r2SCAN+rVV10 predicts that Na4HgP2 (R-3m, no. 166) has an E_f of -0.5 eV/atom.
PET-OMat-S (machine-learned potential) predicts that GeSb2S2Te2 (R3m) (remark: doubtful: it includes the strain energy of another functional's geometry) has an E_f of -0.1 eV/atom.
r²SCAN gives Ba4Pd3ZnP4 (R3, no. 146) an E_f of -1.0 eV/atom.
r²SCAN predicts that HfTaZn4 (P-6m2, no. 187) has an E_f of -0.2 eV/atom.